Cu10Sn3 with Au on 8 of 20 Cu sites and Pb on 2 of 6 Sn sites
functional: r2SCAN meta-GGA
remark: it fails the test of stability
volume change on forming from the elements: -4.66 %
heat of formation: 0.0183 eV/atom
energy above competing phases: 0.1063 eV/atom